Formula  Space group  Functional  Result
BiAu2La  #194  r2SCAN+rVV10  lanthanum 5d occupation number per atom 2.2; lanthanum 5d band centre (filled states only, Fermi level at zero) -2.76 eV; lanthanum 4f occupation number per atom 0.2; lanthanum 4f band centre (filled states only, Fermi level at zero) -2.41 eV; gold 5d occupation number per atom 9.6; gold 5d band centre (filled states only, Fermi level at zero) -4.63 eV
HfCe3Rb3S8  #166  r2SCAN+rVV10  rubidium 4p occupation number per atom 6.0; band center ε_4p − E_VBM of occupied Rb states -11.81 eV; cerium 5d occupation number per atom 1.7; cerium 4f occupation number per atom 1.2; band center ε_4f − E_VBM of occupied Ce states -0.32 eV; hafnium 5d occupation number per atom 2.5
NbCu2AgSe4  #111  r2SCAN+rVV10  selenium 4p occupation number per atom 4.6; band center ε_4p − E_VBM of occupied Se states -3.18 eV
TiBi3Tl3Se8  #166  r2SCAN+rVV10  thallium 6s occupation number per atom 1.9; band center ε_6s − E_VBM of occupied Tl states -4.67 eV; thallium 6p occupation number per atom 1.0; bismuth 6s occupation number per atom 2.0; band center ε_6s − E_VBM of occupied Bi states -10.39 eV; bismuth 6p occupation number per atom 2.3
Ag3Sb2F18  #14  r2SCAN+rVV10  fluorine 2p occupation number per atom 5.6; band center ε_2p − E_VBM of occupied F states -2.62 eV
Hf2ON2  #1  r2SCAN meta-GGA  hafnium 5d occupation number per atom 1.9; band center ε_5d − E_VBM of occupied Hf states -3.38 eV; oxygen 2p occupation number per atom 5.0; band center ε_2p − E_VBM of occupied O states -4.12 eV; nitrogen 2p occupation number per atom 4.2; band center ε_2p − E_VBM of occupied N states -2.22 eV
Ag2Nb2P6O21  #176  r2SCAN meta-GGA  oxygen 2p occupation number per atom 4.8; band center ε_2p − E_VBM of occupied O states -4.76 eV
RuMgCa2O6  #14  r2SCAN meta-GGA  ruthenium 4d occupation number per atom 5.4; ruthenium 4d band centre (filled states only, Fermi level at zero) -4.95 eV; oxygen 2p occupation number per atom 5.1; oxygen 2p band centre (filled states only, Fermi level at zero) -2.75 eV
KAg2Zn2Cl7  R32  r2SCAN+rVV10  potassium 3p occupation number per atom 6.0; band center ε_3p − E_VBM of occupied K states -11.83 eV; silver 4d occupation number per atom 9.9; band center ε_4d − E_VBM of occupied Ag states -1.48 eV; zinc 3d occupation number per atom 10; band center ε_3d − E_VBM of occupied Zn states -5.49 eV
PuAg2CaCl8  #10  r2SCAN+U  silver 4d occupation number per atom 9.9; band center ε_4d − E_VBM of occupied Ag states -1.85 eV; plutonium 6d occupation number per atom 2.1; plutonium 5f occupation number per atom 4.9; band center ε_5f − E_VBM of occupied Pu states -2.47 eV; chlorine 3p occupation number per atom 5.5
Pd6MgAs2  #12  r2SCAN meta-GGA  palladium 4d occupation number per atom 9.3; palladium 4d band centre (filled states only, Fermi level at zero) -3.02 eV; arsenic 4s occupation number per atom 1.7; arsenic 4s band centre (filled states only, Fermi level at zero) -11.88 eV; arsenic 4p occupation number per atom 3.5; arsenic 4p band centre (filled states only, Fermi level at zero) -4.84 eV
NpRbN2  #12  r2SCAN meta-GGA  rubidium 4p occupation number per atom 5.9; band center ε_4p − E_VBM of occupied Rb states -12.68 eV; neptunium 6d occupation number per atom 1.8; band center ε_6d − E_VBM of occupied Np states -3.50 eV; neptunium 5f occupation number per atom 3.9; band center ε_5f − E_VBM of occupied Np states -1.29 eV